First-principles data

LiBiTi2O6 (P4mm); PBEsol; lowest zone-centre optic mode frequency (negative when imaginary): 54.94 1/cm; relative permittivity εr (electronic contribution, averaged over directions): 5.348; polarization-averaged long-wavelength refractive index: 2.313; extraordinary minus ordinary refractive index: -0.054
Sr2HfSe4 (Pbam); SevenNet-l3i5+D3(BJ) (machine-learned potential); lowest zone-centre optic mode frequency (negative when imaginary): 13.30 1/cm
YVIr2Sb2 (Pmn21); PET-MAD-S 1.6 (machine-learned potential); lowest zone-centre optic mode frequency (negative when imaginary): 48.21 1/cm
C2HgN2 (I-42d), at 0.5 GPa; rVV10; lowest zone-centre optic mode frequency (negative when imaginary): 41.17 1/cm
CuSiO3 (Pmma), +3% uniaxial strain along [010], other dimensions held; PET-OMat-S+D3(BJ) (machine-learned potential) (remark: not the ground state); lowest zone-centre optic mode frequency (negative when imaginary): 52.23 1/cm
Ta8Co3C (P422); r2SCAN; lowest zone-centre optic mode frequency (negative when imaginary): -201.6 1/cm
Hg3Zn2S5 (Imm2); Stillinger-Weber (force field); lowest zone-centre optic mode frequency (negative when imaginary): 43.59 1/cm
ordered Hg0.75Cd0.25Se0.5Te0.5 (R3m); r2SCAN; lowest zone-centre optic mode frequency (negative when imaginary): 16.12 1/cm
CaPdAgGa (R3m); PET-OMAD-S (machine-learned potential); lowest zone-centre optic mode frequency (negative when imaginary): 77.11 1/cm
Co4N (Pm-3m), +1.5% biaxial strain in the (111) plane; PBEsol; lowest zone-centre optic mode frequency (negative when imaginary): 97.18 1/cm
Zn3TeS2 (I212121), +1% biaxial strain in the (001) plane; PBEsol; lowest zone-centre optic mode frequency (negative when imaginary): 45.91 1/cm
PtPdIn (C2/m); MACE-MPA-0 (machine-learned potential); lowest zone-centre optic mode frequency (negative when imaginary): 57.48 1/cm
Ti3MoC3N (Amm2); PBEsol; lowest zone-centre optic mode frequency (negative when imaginary): 169.4 1/cm; electron-phonon mass enhancement parameter λ: 0.628; 300 K electron mean free path: 4.178 nm
Mo2CSi (P63/mmc); HSE06; lowest zone-centre optic mode frequency (negative when imaginary): 78.68 1/cm
ZrW2S5Se (Cm), +1.5% biaxial strain in the (001) plane; r2SCAN+rVV10; lowest zone-centre optic mode frequency (negative when imaginary): 58.22 1/cm
MnPdNi10 (C2/m); r2SCAN; lowest zone-centre optic mode frequency (negative when imaginary): 116.1 1/cm